Simulation summary

PtBa4O6 (space group R-3c) was studied in r2SCAN meta-GGA, where its shear modulus equals 39 GPa and its E equals 102 GPa.

Sn3Ag4Se8 (space group R-3m) was studied in r²SCAN+rVV10, where its shear modulus equals 12.7 GPa, its E equals 35.7 GPa, its ν equals 0.40, its calculated density equals 6.41 g/cm3, its bulk modulus B equals 61.0 GPa and its universal elastic anisotropy index equals 5.4.

Within HSEsol, the (100) surface of SrCa2Ga2 (space group I4/mmm) (12.1 Å film) is found to have an E_vac − E_F of 2.87 eV.

LaPd4As2 (space group Cmmm) was studied in r2SCAN meta-GGA, where its width of the hyperbolic frequency range equals 0.00 eV and its mean imaginary part of the interband dielectric function from 800 to 2500 nm equals 27.

Within r2SCAN meta-GGA, In3AsP2 (space group Cc) is found to have an ε_elec from r2SCAN of 10.49.

Within r²SCAN+rVV10, ZnLaFrSe3 (space group Cmcm) is found to have an effective mass of holes in the a direction of 0.47 m_0, an effective hole mass parallel to b of 5.0 m_0 and a c-axis hole effective mass of 11 m_0.

AlGaS3 (space group Cmc21) was studied in r²SCAN+rVV10 shifted to the HSE06 gap, where its index of refraction for a-polarized light (589 nm) equals 2.48, its refractive index at 589 nm for light polarized along b equals 2.39 and its refractive index at 589 nm for light polarized along c equals 2.59.

Within r2SCAN meta-GGA, VK2Se3 (space group P-1) is found to have a paramagnetic Curie temperature θ_p of -311 K.

Rb4Ac3PuTe8 (space group R-3m) was studied in r²SCAN+rVV10, where its net magnetization equals 0.087 T.

RhBa4SbO8 (space group Cmmm) was studied in r2SCAN meta-GGA, where its Bader volume averaged over Ba sites equals 23.2 Å³, its Bader volume averaged over Rh sites equals 11.9 Å³, its Bader volume averaged over Sb sites equals 8.6 Å³ and its Bader volume averaged over O sites equals 13.5 Å³.

ZnPt3Pd4 (space group C2/m) was studied in r2SCAN meta-GGA, where its density of states at the Fermi energy equals 1.33 per eV per atom.

PbCa2Si3O9 (space group P-1) (T = 600 K) was studied in r2SCAN meta-GGA, where its median mean free path of heat carriers equals 7.7 nm, its median heat-carrier speed equals 2.2 km s⁻¹ and its median τ_ph (heat carriers) equals 3.5 ps.